formula, symmetry, method, imaginary part of the interband dielectric function at 0.5 eV, imaginary part of the interband dielectric function at 0.75 eV, imaginary part of the interband dielectric function at 1 eV, imaginary part of the interband dielectric function at 1.25 eV, imaginary part of the interband dielectric function at 1.5 eV, imaginary part of the interband dielectric function at 2 eV
CaNiGe, C2/m, r²SCAN, 42, 30, 26, 23, 21, 11